Computed values

With r²SCAN with HSE06 band edges, we obtain for Ta on the Te site in Ta2O3(TeO3)2 (#14) (site 4e at 0.46 0.06 0.83, in the growth that favours it most) a formation energy with Fermi level at valence band top (charge 0) of 2.74 eV, a formation energy with Fermi level at valence band top (charge -2) of 10.24 eV and a formation energy with Fermi level at valence band top (charge -3) of 14.17 eV. With HSE06 hybrid DFT, we obtain for C12H30Cl2N2NiO6 (#2) a theoretical band gap of 5.23 eV. With r2SCAN meta-GGA, we obtain for ZrRh6Ge3P (#187) a states at the Fermi level of 0.45 per eV per atom. Calculations on Cr2P4O13 (#14) (at 300 K) with r²SCAN+U yield a median free path (heat carriers) of 25 nm, a median speed (heat carriers) of 3.6 km/s and a median lifetime (heat carriers) of 7.4 ps. With r2SCAN meta-GGA, we obtain for Sr2Pd4Ge3Bi (#115) a resistivity times mean free path along worst axis of 45.3 ×10⁻¹⁶ Ω m². Calculations on NiMnPdS4 (#74) with r2SCAN meta-GGA (remark: metallic, and in good metals electrons carry most of the heat) yield a bulk over shear modulus of 3.06, a longitudinal sound speed of 5.33 km/s, a transverse sound speed of 2.55 km/s, a mean sound speed of 2.86 km/s, a Debye temperature of 334 K and a minimum lattice thermal conductivity of 0.89 W/(m K). Calculations on CaNiRh2C (#123) with r2SCAN meta-GGA yield an elastic constant (C11) of 320 GPa, an elastic constant (C12) of 128 GPa, an elastic constant (C13) of 118 GPa, an elastic constant (C33) of 261 GPa, an elastic constant (C44) of 64.5 GPa and an elastic constant (C66) of 77.4 GPa. With r²SCAN+rVV10, we obtain for amorphous Hf61La39 oxide (remark: a learned potential made the glass) a density of 8.050 g/cm³, a Young's modulus of 107.655 GPa, a mean coordination of the cations of 6.481, a mean bond length of 2.264 Å and a formation energy of -3.755 eV/atom. With HSE06 hybrid DFT, we obtain for a film with its surfaces parallel to the (001) planes of Au3Ag6In2 (about 10 Å thick (on the ordered crystal's own axes), with Bi for the outermost Ag) a theoretical band gap of 0.00 eV. Calculations on MgCd4S2Se3 (R3m) with HSE06 hybrid DFT yield a lowest optical phonon at the zone centre (negative if imaginary) of 26.75 cm⁻¹. With r²SCAN with HSE06 band edges, we obtain for Zn on the Rh site in ZnRhF5 (#15) (remark: further charges may be stable) a unpaired electrons (charge 0) of 1 and a unpaired electrons (charge -1) of 0.00. With BEEF-vdW, we obtain for Ag2WTe4 (#121) a lowest optical phonon at the zone centre (negative if imaginary) of 35.23 cm⁻¹. Calculations on a 2D sheet of Zr2WTiTe8 (#12) (1 layer) with rVV10 yield a cleavage energy of 0.48 J/m2. With r2SCAN meta-GGA, we obtain for olivine NaYGeO4 a nearest neighbours (Ge–O) of 1.73 Å, a nearest neighbours (Y–O) of 2.21 Å and a nearest neighbours (Na–O) of 2.37 Å. With r2SCAN meta-GGA, we obtain for the (100) surface of PrMn4Al8 (I4/mmm) (ending in Al over Al and 4 Mn) a work function of 4.45 eV. With rMS-RPBEl, we obtain for neutral Sr on the Bi site in Sr6PtBi2 (#189) (27-atom cell, from the pure elements) (remark: doubtful: it includes the strain energy of another functional's geometry) a formation energy of 3.77 eV.